Computed values

r2SCAN meta-GGA run on NaMg(SO4)F·2H2O (P21/m) finished: bulk elastic modulus = 47 GPa
r2SCAN meta-GGA run on tetragonal LuCoC (P4_2/mmc) finished: bulk elastic modulus = 145 GPa
SevenNet-l3i5 (machine-learned potential) run on trigonal Mo2Al (P-3m1) finished: bulk elastic modulus = 208 GPa
DFT (PBEsol) run on orthorhombic ScZnGaSi (Pmmm) finished: bulk elastic modulus = 94 GPa
r2SCAN meta-GGA run on monoclinic Zn3(AsO4)2 (zinc arsenate) (P2_1/c) finished: bulk elastic modulus = 74 GPa
r2SCAN meta-GGA run on cubic Zr6Ga2O (Fm-3m) finished: bulk elastic modulus = 125 GPa
r²SCAN+U run on triclinic V4O5F7 (P1) finished: bulk elastic modulus = 34 GPa
MACE-MPA-0 (machine-learned potential) run on tetragonal Ti2Pt2Pd2InAl (P-4m2) (remark: doubtful: it relaxed to a cell whose proportions differ from the given one's by over 8%) finished: bulk elastic modulus = 150 GPa
r2SCAN meta-GGA run on trigonal HfAl4C4 (P-3m1) finished: bulk elastic modulus = 188 GPa
r2SCAN meta-GGA run on orthorhombic GaSbTe (Pnma) finished: bulk elastic modulus = 16 GPa
DFT (PBEsol) run on tetragonal W5MoSi2 (P-4m2) finished: bulk elastic modulus = 292 GPa
r²SCAN+rVV10 run on orthorhombic Rb2Pt3USe6 (Fmmm) finished: bulk elastic modulus = 28 GPa